Calculated properties

| formula | symmetry | case | method | remark | result |
|---|---|---|---|---|---|
| CsBr2(110) | I4/mmm | 3.4 Å thick layer | HSE06 hybrid DFT | - | mean distance to the nearest neighbour 2.959 Å; distance between the film's outermost nuclei 0.000 Å; shortest distance between two atoms 2.399 Å |
| CsK2Fe8Te8 | Immm | - | r2SCAN meta-GGA | - | theoretical band gap 0.00 eV |
| AgHgPS4 | Pc | (10-1) surface, ending in S over 2 S, from the bulk band edges | r2SCAN meta-GGA | - | surface electron affinity 4.61 eV |
| Ba2AuP | R3m | - | MS2 | doubtful | hole mass (harmonic mean over directions) 5.199 m_e |
| La2RuCu | Amm2 | - | r2SCAN meta-GGA | - | colour CIELAB (L*) 82; colour CIELAB (a*) 0.00; colour CIELAB (b*) 1; colour CIELAB (C*) 2 |
| DyFeGe2O7 | C2/m | - | r²SCAN+U shifted to the HSE06 gap | - | refractive index at 589 nm (at 56° from c) 1.90; refractive index at 589 nm (along b) 1.92; refractive index at 589 nm (at 28° from a) 1.95 |
| Cr5Ni | Cmmm | - | r2SCAN meta-GGA | doubtful | net moment 0.65 μB per atom |
| Ba2Si3O8 (dibarium trisilicate) | P21 | excess electron self-trapped as a small polaron | r2SCAN meta-GGA | no self-trapped carrier was found | trapping energy 0.00 eV |
| RaZn2Si2O7 | Cmcm | - | r2SCAN meta-GGA | - | electron density of states mass 0.39 m_e; effective density of conduction states at 300 K 6.2e+18 per cm³; distance to the next conduction band 2.24 eV; hole mass 2.7 m_e; hole density of states mass 2.9 m_e; effective density of valence states at 300 K 1.3e+20 per cm³ |
| Sc5Hf2N7 | C2/m | - | r2SCAN meta-GGA | - | bulk modulus 233 GPa |
| Ta4Se2S5 | R3 | - | r²SCAN+rVV10 | - | density 8.39 g/cm³; energy above competing phases -1 meV/atom; cohesive energy 6.10 eV/atom; states at Fermi level 0.31 per eV per atom |
| KTiTaO5 | Pnma | temperature: 300, bands: hse06, carriers: holes, doping: 19 | AMSET (r²SCAN's bands fitted to HSE06's, with spin-orbit coupling) | - | share of polar phonons in the pure crystal's scattering of holes at 300 K 85 %; Seebeck coefficient with 10¹⁹ holes per cm³ at 300 K by AMSET 575 μV/K |
| CuGaCl4 | I-4 | -1% equibiaxial strain in (001) | r2SCAN meta-GGA | - | lowest optical phonon at the zone centre (negative if imaginary) 58.70 cm⁻¹; mean electronic relative permittivity 3.163; long-wavelength refractive index (mean over directions) 1.778; birefringence (extraordinary less ordinary index) 0.073 |
| BaCaAl2 | Cmcm | - | r2SCAN meta-GGA | - | energy of formation -0.24 eV per atom |
| In2NP | P3m1 | neutral H interstitial, 32-atom cell | r2SCAN meta-GGA | - | largest shift of a host atom 0.599 Å |
| LaMgNi2Zn2 | P-3m1 | - | r2SCAN meta-GGA | - | elastic constant (C11) 148 GPa; elastic constant (C12) 75.3 GPa; elastic constant (C13) 50.6 GPa; elastic constant (C33) 124 GPa; elastic constant (C44) 30.9 GPa; elastic constant (C14) 7.3 GPa |